Calculated properties

dicalcium hexaborate (Ca2B6O11) in P21/c, #14 by r2SCAN, of the electrons alone, at long wavelengths → n 1.657, birefringence δ 0.069
Pb2AlTaO6 in Fm-3m by r2SCAN, of the electrons alone, at long wavelengths → n 2.420, birefringence δ 0.000
NaBrO2 in C2/c by r2SCAN, of the electrons alone, at long wavelengths → n 1.766, birefringence δ 0.340
Cl6 Cu3 Ho1 in R3, #146 by r2SCAN, of the electrons alone, at long wavelengths → n 1.879, birefringence δ 0.119
spinel zinc aluminum selenide by r2SCAN, of the electrons alone → n 2.655, birefringence δ 0.000
Cs1 Ga1 O2 in Ima2, #46 by r2SCAN, of the electrons alone, at long wavelengths → n 1.820, birefringence δ 0.010
Ac1 K1 O2 in C2/c, #15 by r2SCAN, of the electrons alone, at long wavelengths → n 1.858, birefringence δ 0.084
Li2CaSnS4 in I-42m by r2SCAN, of the electrons alone, at long wavelengths → n 2.195, birefringence δ 0.042